Calculated properties

## CoVO₄ in No. 139
r²SCAN+U results
magnetic moment: 0.00 μB per formula unit

## Zr₂NbBeB₅ in No. 38
r²SCAN results
magnetic moment: 0.00 μB per formula unit

## ReCoGe in No. 189
GGA-PBEsol results
magnetic moment: 0.42 μB per formula unit

## orthorhombic FeS₂
r²SCAN results
magnetic moment: 0.00 μB per formula unit

## KLuHf₂O₆ in No. 12
r²SCAN+rVV10 results
magnetic moment: 0.00 μB per formula unit

## Cs₂Bi₂Cr₂O₇ in No. 12
PBE+U results
magnetic moment: 0.00 μB per formula unit

## Sc₂MoO₆ in No. 136
r²SCAN+U results
magnetic moment: 0.00 μB per formula unit

## M-fergusonite ErNbO₄
r²SCAN results
remark: 4f moments left out
magnetic moment: 0.00 μB per formula unit

## MnRuIrSn₇ in No. 42
GGA-PBE results
magnetic moment: 0.00 μB per formula unit

## Zr₃TiO₈ in No. 1
r²SCAN results
magnetic moment: 0.00 μB per formula unit

## LaRu₂AsP in No. 129
r²SCAN results
magnetic moment: 0.00 μB per formula unit

## Heusler Co₂MnSi in No. 225
vdW-DF3-opt2 results
magnetic moment: 5.0 μB per formula unit

## Mg2CrNb2O8 in P21/c
r²SCAN+U results
remark: the magnetic order is undecided
magnetic moment: 4.00 μB per formula unit

## NbVSi₄ in No. 3
r²SCAN results
magnetic moment: 0.00 μB per formula unit

## Ba₂CuPtO₆ in No. 164
r²SCAN+U results
magnetic moment: 1.51 μB per formula unit

## WVS₃Te in No. 156
HSEsol results
remark: another spin order may be lower
magnetic moment: 1.05 μB per formula unit

## Mn₃PtB₂ in No. 38
r²SCAN results
magnetic moment: 0.00 μB per formula unit

## Y₂MnRu₃Si₄ in No. 21
r²SCAN results
remark: another spin order may be lower
magnetic moment: 2.57 μB per formula unit

## Na₂NiBr₅ in No. 107
PBEsol+SOC results
remark: another spin order may be lower
magnetic moment: 0.99 μB per formula unit

## MgFeO₂(OH) in No. 164
r²SCAN+rVV10 results
magnetic moment: 0.00 μB per formula unit

## Mn₇O₆F₂ in No. 8
r²SCAN+U results
magnetic moment: 5.00 μB per formula unit

## Sr₃TiVO₇ in No. 107
r²SCAN+U results
magnetic moment: 0.00 μB per formula unit

## Nb2CS MAX phase in P63/mmc
r²SCAN+rVV10 results
magnetic moment: 0.00 μB per formula unit

## SrMg2(AsO4)2 in R-3
r²SCAN results
magnetic moment: 0.00 μB per formula unit

## PdRu₇Ge₄ in No. 164
optPBE-vdW results
remark: another spin order may be lower
magnetic moment: 1.09 μB per formula unit

## Tl₂BaCa₆Sn₂As₂Se₇ in No. 164
r²SCAN+rVV10 results
magnetic moment: 0.00 μB per formula unit

## ZrICl3 in Pc
HSE06+D3 results
magnetic moment: 0.00 μB per formula unit

## Sr₃CaMn₂O₅S₂ in No. 119
r²SCAN results
magnetic moment: 0.00 μB per formula unit

## CuO in No. 2
r²SCAN+U+rVV10 results
magnetic moment: 0.11 μB per formula unit

## Sc₉Co₃Sn₄ in No. 221
r²SCAN results
magnetic moment: 1.02 μB per formula unit

## Rb₃Au₃Bi₂ in No. 166
r²SCAN+rVV10 results
magnetic moment: 0.00 μB per formula unit

## RuNiPtIn in No. 216
optB88-vdW+SOC results
remark: another spin order may be lower
magnetic moment: 1.15 μB per formula unit